According to vdW-DF-cx, a nanosheet of MoSeTe in P3̄m1, no. 164 (layer count 4) has a cleavage energy of 0.45 J/m².
In the lab, Li2Se (Fm-3m) shows a = 6.002 Å (antifluorite) and a density of 2.91 g/cm³. At the DFT-PBEsol level, antifluorite lithium selenide in Fm3̄m, no. 225 shows a lattice constant a of 5.978 Å, a density of 2.888 g/cm³, a mean distance to the nearest neighbour of 2.588 Å and a mean distance from Li to its 4 nearest neighbours of 2.588 Å.
According to r2SCAN with independent particles and r2SCAN's gap, where absorption reaches 1 per μm, MgTa₂S₄ in Imm2, no. 44 (remark: by direct transitions alone, 1.30 eV above the indirect gap) has a photon energy at which absorption reaches 1 per μm of 1.59 eV.
According to DFT (r2SCAN), YBO3 in P6322 has a formation energy of -3.33 eV per atom.
At the r2SCAN+rVV10 level, TlLuZnTe₃ in Cmcm, no. 63 shows a density of 7.49 g/cm³, an energy above competing phases of 17 meV/atom and a cohesive energy of 3.62 eV/atom.
According to r2SCAN+rVV10, Mg₅Al₂Po₃Se₅ in Cm, no. 8 has a formation energy of -0.98 eV per atom.
At the optB86b-vdW level, TaVC in P3m1 shows a volume of 12.4 Å³ per atom.
According to PET-OMat-S (machine-learned potential), ZrWC₂ in P6̄m2, no. 187 has a shear modulus (Hill average) of 136.3 GPa, a Young's modulus (Hill average) of 349.5 GPa, an elastic constant C11 of 475.4 GPa, an elastic constant C12 of 160.8 GPa, an elastic constant C13 of 168.7 GPa and an elastic constant C33 of 458.1 GPa.